- ordered Mg<sub>0.6</sub>Zn<sub>0.4</sub> (space group P-3m1): r2SCAN meta-GGA volume of the unit cell (5 atoms) 98.31 Å³